Calculated properties

formula, space group, theory, result
VNS₄, P1̄, r2SCAN+rVV10, cell volume V (12 atoms) 253.6 Å³
CrIr, Pmma, r²SCAN, cell volume V (4 atoms) 53.80 Å³; volume per atom 13.45 Å³
Co₂MnGe, Fm3̄m, OFR2, cell volume V 180.8 Å³; number of formula units Z 4
ordered KCaAs₀.₂₅P₀.₇₅, P1̄, r²SCAN, cell volume V 765.8 Å³; number of atoms in the cell 24; volume per atom 31.91 Å³